Calculated properties

formula	symmetry	case	functional	remark	result
Ti10Ge3Sb3	#189	-	r²SCAN	-	Ti-3d N(E_F) per eV per Ti atom 1.01; Ge-4s N(E_F) per eV per Ge atom 0.007; Ge-4p N(E_F) per eV per Ge atom 0.064; Sb-5s N(E_F) per eV per Sb atom 0.008; Sb-5p N(E_F) per eV per Sb atom 0.052
Na2AcScTe4	P2/m	-	r2SCAN+rVV10	-	mean Bader effective charge Q_B of Na 0.86 e; mean Bader effective charge Q_B of Sc 1.74 e; mean Bader effective charge Q_B of Ac 1.88 e; mean Bader effective charge Q_B of Te -1.33 e
Au(111) on LiYF4(112) (scheelite structure)	-	-	r2SCAN+rVV10	-	film–substrate separation 2.52 Å
TaGe	#198	-	r²SCAN	-	λ 0.33; relative contribution of the three lowest phonon branches to λ 25 %; critical temperature for superconductivity 0.00 K; anisotropic superconducting transition temperature 0.00 K; electronic specific heat coefficient γ including electron-phonon enhancement 1.9 mJ/(K² mol of formula units); spin-summed density of states at the Fermi energy 0.30 per eV per atom
BaTlO3	Pm-3m	-	r2SCAN-L	-	DOS within ~0.2 eV of E_F 0.463 states/eV per atom
VMnFeGa	#216	-	PBEsol+DMFT	-	largest screened d-shell local moment in the paramagnetic phase 0.697 μB; largest instantaneous d-shell magnetic moment 2.042 μB
La2Ni4GaSb3	#115	-	r²SCAN	-	Fermi-level density of states 0.47 per eV per atom
junction between Cd0.8125Zn0.1875Se and Cd0.5Mg0.5Se0.875Te0.125 on a (001) Zn0.125Cd0.875Se substrate	-	-	HSE06 + SOC	-	conduction band offset ΔE_c (positive if lower in Cd0.8125Zn0.1875Se) 0.546 eV; valence band offset ΔE_v (positive if lower in Cd0.5Mg0.5Se0.875Te0.125) 0.110 eV; computed bandgap of Cd0.8125Zn0.1875Se 1.48 eV; computed bandgap of Cd0.5Mg0.5Se0.875Te0.125 2.13 eV
chalcopyrite ZnGeSb2	-	-	r2SCAN+rVV10	-	bulk modulus 55 GPa
Na2TlUCl6	#146	-	HSE	-	largest absolute integrated magnetization in any U atomic sphere 2.72 μB
Ba4AsOTe	Cmcm	-	r2SCAN+rVV10	-	n(Ba 5p) per atom summed over filled states 5.9; barycentre of the filled part of the Ba 5p band referenced to the Fermi energy -14.88 eV; n(As 4s) per atom summed over filled states 1.8; barycentre of the filled part of the As 4s band referenced to the Fermi energy -10.49 eV; n(As 4p) per atom summed over filled states 4.8; barycentre of the filled part of the As 4p band referenced to the Fermi energy -2.54 eV
Sc6YBiO12	#148	-	r²SCAN	-	min. optical phonon freq. at Γ (imag. as negative) 33.59 1/cm
TiMo3STe7	#6	neutral Mo on the Te site (Mo_Te) (site 4 of 7), 24-atom simulation cell	rVV10	-	DOS within ~0.4 eV of E_F 0.595 states/eV per atom
BiGaHfO5	#15	-	r²SCAN	has imaginary modes	maximum imaginary frequency in the phonon spectrum (given as negative) -109 1/cm; ω_max 809 1/cm
Ba3(Te2O5)(TeO3)Br2	Pnma	-	r²SCAN	-	m*_h,b 2.1 m_e; m*_h,a 46 m_e; m_h* (∥ c) 47 m_e
Ag6Au5Bi	#65	-	r²SCAN	-	Ag-4d N(E_F) per eV per Ag atom 0.046; Au-5d N(E_F) per eV per Au atom 0.074; Bi-6s N(E_F) per eV per Bi atom 0.033; Bi-6p N(E_F) per eV per Bi atom 0.67
Sc2InTe	#194	-	GGA-PBEsol	-	cell volume per atom 24.5 Å3/atom
Ti3Mg2	#166	-	PET-OMat-S (machine-learned potential)	-	polycrystalline shear modulus in the Voigt-Reuss-Hill approximation 20.87 GPa; Young's modulus (Voigt–Reuss–Hill average) 56.10 GPa; elastic stiffness constant C11 103.6 GPa; elastic stiffness constant C12 29.29 GPa; elastic stiffness constant C13 41.00 GPa; elastic stiffness constant C33 110.8 GPa
BiGaHfSnO8	Imm2	-	r²SCAN	-	D_calc 8.05 g cm⁻³; ΔE vs. competing phases 74 meV per atom; energy of cohesion 5.18 eV atom⁻¹
Sc3Ag4Al4	Immm	(114) surface	r²SCAN	-	work function Φ 3.98 eV
SrCaZnN2	#107	p-type conduction	HSE06 + SOC	-	absolute Seebeck coefficient S(T = 300 K) at doping level N = 1e+18 cm⁻³ 598 μV/K; absolute Seebeck coefficient S(T = 300 K) at doping level N = 1e+19 cm⁻³ 402 μV/K; absolute Seebeck coefficient S(T = 300 K) at doping level N = 1e+20 cm⁻³ 218 μV/K; absolute Seebeck coefficient S(T = 300 K) at doping level N = 1e+21 cm⁻³ 67 μV/K
RaSrAs6	Cm	-	r2SCAN+rVV10	-	cell volume per atom 27.2 Å3/atom
Sr3Fe2TeO9	P-3c1	-	HSE	-	computed E_g 4.06 eV
MgZrF6	Fm-3m	-	r²SCAN	has imaginary modes; without LO-TO splitting	highest optical phonon frequency at Γ 656 1/cm
CsRbLiRhBr6	#156	-	GGA-PBEsol	-	min. optical phonon freq. at Γ (imag. as negative) 35.22 1/cm; one-third of the trace of the high-frequency dielectric tensor 3.818; n_∞ (orientational average) 1.954
HoAcO3	#62	-	r²SCAN	-	formation energy per atom -3.79 eV atom⁻¹
SnSeTe	#12	(100) biaxial strain, ε = -0.5%	OFR2	doubtful: the average over energy may be far from the value at the Fermi level itself, and can even change the other way	DOS within ~0.2 eV of E_F 0.409 states/eV per atom
spinel ferrous chromite	-	-	r2SCAN+D3	D3 may have made this false	spin moment of iron 3.22 μB; spin moment of chromium 2.42 μB
CaNiPd2Ga4	#166	-	r²SCAN	-	shear elastic modulus 32.4 GPa; tensile modulus 86.5 GPa; Poisson's ratio (μ) 0.34; D_calc 7.21 g cm⁻³; K 83.4 GPa; universal anisotropy index A^U 3.0
Ca3Ni4Si4	#71	-	r²SCAN	-	shear elastic modulus 48.6 GPa; tensile modulus 125 GPa; Poisson's ratio (μ) 0.29; D_calc 4.12 g cm⁻³; K 96.1 GPa; universal anisotropy index A^U 0.14
W3B2C2	P63/mmc	-	r²SCAN	-	cell volume per atom 10.1 Å3/atom
V11Mn	#71	-	r²SCAN	-	DOS within ~0.4 eV of E_F 1.392 states/eV per atom; polycrystalline shear modulus in the Voigt-Reuss-Hill approximation 34.25 GPa; Young's modulus (Voigt–Reuss–Hill average) 97.26 GPa; ν (Hill average) 0.420; longitudinal wave velocity of the polycrystalline aggregate 6.143 km s⁻¹; shear sound speed (polycrystalline) 2.282 km s⁻¹